LaIr2/AlGaN2(000-1) Schottky junction by r2SCAN => areal energy density of the interface 1.33 J m-2
CoSi2/Si(100) Schottky junction, with In segregated at the interface by r2SCAN => areal energy density of the interface 1.32 J m-2
Be/GaSb(110) Schottky junction by r2SCAN => areal energy density of the interface 1.65 J m-2
MgCu2/InAlP2(001) Schottky junction by r2SCAN => areal energy density of the interface 0.39 J m-2
VSn2 on 6H-SiC(000-1) by r2SCAN => areal energy density of the interface 1.45 J m-2
La3Sn7/AlP(001) Schottky junction by r2SCAN => areal energy density of the interface 0.24 J m-2
AuIn2/SiGe(100) Schottky junction by r2SCAN => areal energy density of the interface 0.76 J m-2
Nb on Ga2AsSb(001) by r2SCAN => areal energy density of the interface 0.314 J m-2
ZrC/Ge(111) Schottky junction by r2SCAN => areal energy density of the interface 0.58 J m-2
Y3Au2/AlP(001) Schottky junction by r2SCAN => areal energy density of the interface -0.61 J m-2
YIr2/GaAs(100) Schottky junction by r2SCAN => areal energy density of the interface 0.44 J m-2
Zr3Si2/Si(111) Schottky junction, with P segregated at the interface by r2SCAN => areal energy density of the interface 0.36 J m-2